| formula | symmetry | case | method | remark | result |
|---|---|---|---|---|---|
| ordered Mg₀.₅Zn₀.₅O | I4₁/amd, #141 | - | DFT-PBEsol | - | volume 9.5 Å³/atom |
| C₁₄H₁₁N₃O₂ | P1̄, #2 | - | DFT-HSE06 | - | computed least direct gap 2.96 eV; computed band gap with spin-orbit coupling 2.94 eV |
| monoclinic ZrMo₂O₈ | C2/c, #15 | (110) surface plane, top layer O, then a half layer of Mo, O, O, 2 O and MoO | DFT-r2SCAN | - | filled surface states above valence top 0.64 eV; tensile surface stress averaged over directions -0.6 N/m |
| Zn3(PO4)2 | C2/c | - | DFT-HSE06 | - | computed least direct gap 5.63 eV |
| Li₂Fe(CO₃)(PO₄) | P1̄, #2 | - | r2SCAN+U | - | formation energy -2.15 eV/atom |
| Sr₂Ca₆RhAu | Fm3̄m, #225 | - | DFT-r2SCAN | - | electrons per atom (filled shells, Rh 4d) 9.2; band centre from the Fermi level (filled shells, Rh 4d) -1.99 eV; electrons per atom (filled shells, Au 5d) 9.9; band centre from the Fermi level (filled shells, Au 5d) -4.93 eV |
| Rb₄OTe | Cmcm, #63 | - | r2SCAN+rVV10 shifted to the HSE06 gap | - | refractive index at long wavelengths 1.90; electronic permittivity 3.61; refractive index at 589 nm 2.03; birefringence at long wavelengths 0.064; birefringence at 589 nm 0.108; onset of direct absorption at 1 per μm 2.36 eV |
| CoNi₉Cu₂ | P4/mmm, #123 | - | DFT-r2SCAN | - | volume 10.7 Å³/atom |
| FeTa3(PO4)6 | R3 | - | DFT-HSE06 | - | electronic permittivity 2.97; refractive index 1.72; birefringence 0.027; reflectance below the gap 0.071; electronic polarisability 45.4 Å³ per formula unit |
| Ca3Zr2O7 | Cmc21 | - | an optimally tuned hybrid (PBE-based, with a spin-orbit correction) | - | computed excess of the least direct gap over the band gap, by the optimally tuned hybrid 0.11 eV |
| Mg₂RhIr₅B₂ | P4/mbm, #127 | - | DFT-r2SCAN | - | field gradient Vzz (Mg) -0.34 ×10²¹ V/m²; field gradient's asymmetry (Mg) 0.66; quadrupole coupling size (Mg) 1.62 MHz; highest NQR line (Mg) 0.454 MHz; field gradient Vzz (Rh) 4.27 ×10²¹ V/m²; field gradient's asymmetry (Rh) 0.00 |
| FrY₂CuS₄ | Cmcm, #63 | - | r2SCAN shifted to the HSE06 gap | - | computed onset above band gap 1.36 eV; onset of direct absorption at 10 per μm 3.52 eV; direct absorption at 589 nm 0.40 per μm; efficiency of an ideal solar cell 0.5 μm thick by direct absorption 9.8 % |
| ZrTi2Se4 | C2/m | - | DFT-r2SCAN | - | quadrupole coupling size (Ti) 15.6 MHz; highest NQR line (Ti) 3.32 MHz |
| Zr₅Fe₂Bi | I4/mcm, #140 | - | DFT-r2SCAN | - | computed band gap with spin-orbit coupling 0.00 eV |
| Co4SnSb12 | Im-3 | (100) surface, ending in 2 Sb over 2 Sb and 4 Co | DFT-r2SCAN | - | work function 4.63 eV |
| HfAu | P4/nmm, #129 | - | DFT-PBEsol | - | volume 18.8 Å³/atom |
| Y₅PtAg₄ | P4/mmm, #123 | - | DFT-r2SCAN | - | plasma frequency 4.85 eV; rms Fermi velocity 5.87 ×10⁵ m/s; resistivity times mean free path 12.8 ×10⁻¹⁶ Ω m²; lowest plasma frequency 4.56 eV; highest plasma frequency 4.99 eV; resistivity times mean free path along best axis 11.7 ×10⁻¹⁶ Ω m² |
| B2 SrS | - | - | DFT-r2SCAN | - | electrons per atom (filled shells, S 3p) 5.4; band centre from the valence band top (filled shells, S 3p) -1.81 eV |
| CaFe₂Sb₂(PO₄)₆ | R3̄, #148 | - | r2SCAN+U | - | mean Bader charge (Ca) 1.71 e; mean Bader charge (Fe) 2.09 e; mean Bader charge (Sb) 3.27 e; mean Bader charge (P) 3.90 e; mean Bader charge (O) -1.49 e |
| Ca2Au4Ga3Sb | P-4m2 | - | DFT-r2SCAN | - | electrons per atom (filled shells, Au 5d) 9.6; band centre from the Fermi level (filled shells, Au 5d) -5.17 eV; electrons per atom (filled shells, Ga 4s) 1.5; band centre from the Fermi level (filled shells, Ga 4s) -6.46 eV; electrons per atom (filled shells, Ga 4p) 2.6; band centre from the Fermi level (filled shells, Ga 4p) -3.24 eV |
| amorphous Zr₀.₃₂Ge₀.₀₅Te₀.₆₃O₂ | - | - | r2SCAN+rVV10 | a learned potential made the glass | Cahill-Pohl minimum thermal conductivity at 300 K 0.66 W/(m K); Cahill-Pohl minimum thermal conductivity at high temperature 0.70 W/(m K); longitudinal speed of sound 3.67 km/s; transverse speed of sound 2.05 km/s |
| LiUI₄ | C2/m, #12 | - | r2SCAN+rVV10 | - | computed layer band gap 1.16 eV; computed layer band gap with spin-orbit coupling 0.93 eV |
| Ba₂Pd₃PtSb₄ | P4̄m2, #115 | - | DFT-r2SCAN | - | states at Fermi level with spin-orbit coupling 0.51 per eV per atom |
| Fe2Pd4Pt3 | C2/m | - | DFT-r2SCAN | - | electrons per atom (filled shells, Fe 3d) 6.4; band centre from the Fermi level (filled shells, Fe 3d) -3.83 eV; electrons per atom (filled shells, Pd 4d) 9.3; band centre from the Fermi level (filled shells, Pd 4d) -3.02 eV; electrons per atom (filled shells, Pt 5d) 9.0; band centre from the Fermi level (filled shells, Pt 5d) -3.26 eV |